DFT results

zirconium molybdenum silicide (ZrMoSi) [Pnma, No. 62]
functional: r2SCAN meta-GGA
cell volume (Z = 4): 202.3 Å³

strontium zinc oxide (Sr<sub>3</sub>ZnO<sub>4</sub>) [Cmmm, No. 65]
functional: r2SCAN meta-GGA
unit cell volume (16 atoms): 250.0 Å³

LiBiSe3 [R-3c]
functional: GGA-PBEsol
unit cell volume (hexagonal axes): 721.7 Å³
number of atoms in the cell: 30

Cs<sub>2</sub>PdF<sub>3</sub>I [Amm2, No. 38]
functional: r2SCAN meta-GGA
volume of the conventional unit cell: 372.7 Å³
number of atoms in the cell: 14
volume per atom: 26.62 Å³

intermetallic Ir<sub>5</sub>Ni<sub>3</sub> [Cmmm, No. 65]
functional: SevenNet-0 (machine-learned potential)
volume of the unit cell: 212.4 Å³
number of formula units Z: 2

intermetallic CoNi [Pmma, No. 51]
functional: r2SCAN meta-GGA
volume of the conventional unit cell: 42.44 Å³
number of formula units Z: 2

indium scandium nitride (InSc<sub>2</sub>N<sub>3</sub>) [P3m1, No. 156]
functional: PET-OMAD-S (machine-learned potential)
cell volume (Z = 1): 87.57 Å³
volume per atom: 14.60 Å³

calcium gold phosphide (CaAuP) [Amm2, No. 38]
functional: HSE06 hybrid DFT
volume of the unit cell: 126.7 Å³
number of atoms in the cell: 6